scheelite-type BiNaO8W2 (#82) (pair: Bi Na) was studied in a learned potential, where its ΔE of the lowest-energy other atomic arrangement vs. the reference crystal by machine-learning force field (minimal cells, or any cell if clearly more stable than the reference, MLFF-relaxed and not DFT-relaxed) equals -1 meV/atom.